Calculated properties

Calculations on rhombohedral InSc₂Se in R3m with r²SCAN yield a conventional cell volume (hexagonal axes) of 270.8 Å³, a number of atoms in the cell of 12 and a volume per atom of 22.56 Å³.

With r²SCAN, we obtain for rhombohedral V₂CGa in R3̄m a conventional cell volume (hexagonal axes, 12 atoms) of 142.9 Å³ and a volume per atom of 11.90 Å³.

With r²SCAN+rVV10, we obtain for monoclinic Nb₂TiC₃ in C2/m a conventional cell volume of 260.2 Å³, a number of formula units Z of 4 and a volume per atom of 10.84 Å³.

Calculations on C15 Ir₂La with r²SCAN+rVV10 yield a conventional cell volume (24 atoms) of 451.6 Å³.

With r²SCAN, we obtain for cubic Tl₂LiCsF₆ in F4̄3m a conventional cell volume of 642.4 Å³ and a number of formula units Z of 4.

With r²SCAN, we obtain for tetragonal PdMnBaAs₂ in P4/nmm a conventional cell volume (Z = 2) of 220.7 Å³ and a volume per atom of 22.07 Å³.

With r²SCAN+rVV10, we obtain for hexagonal In₂KSb₂ in P6₃/mmc a conventional cell volume (10 atoms) of 352.6 Å³ and a volume per atom of 35.26 Å³.

Calculations on hexagonal CuIrLa in P6̄m2 with GAM (remark: doubtful: it relaxed to a cell whose proportions differ from the given one's by over 8%) yield a conventional cell volume (3 atoms) of 65.25 Å³.

Calculations on Zr3TiO in Pm-3m with HSE06 yield a conventional cell volume of 89.02 Å³ and a number of atoms in the cell of 5.

With r²SCAN, we obtain for KAgTe in P63/mmc a conventional cell volume of 190.8 Å³, a number of atoms in the cell of 6 and a volume per atom of 31.80 Å³.

With r²SCAN, we obtain for tetragonal IrLaSiO in P4/nmm a conventional cell volume (Z = 2) of 132.2 Å³.

With PBE+U, we obtain for trigonal V₂CoSr₃O₉ in P3̄m1 a conventional cell volume (Z = 1) of 180.4 Å³.

With r²SCAN+rVV10, we obtain for monoclinic C₅H₉NOS in P2₁/c a conventional cell volume of 660.3 Å³ and a number of formula units Z of 4.

With PBEsol, we obtain for orthorhombic Ga₂ScN₃ in Imm2 a conventional cell volume of 147.5 Å³, a number of atoms in the cell of 12 and a volume per atom of 12.29 Å³.

Calculations on D88 pentatitanium trisilicide with PET-MAD-S 1.6 (machine-learned potential) yield a conventional cell volume of 246.3 Å³ and a number of formula units Z of 2.

With N12, we obtain for rhombohedral TaTi₃C₂ in R3̄m a conventional cell volume (hexagonal axes) of 464.3 Å³ and a number of atoms in the cell of 36.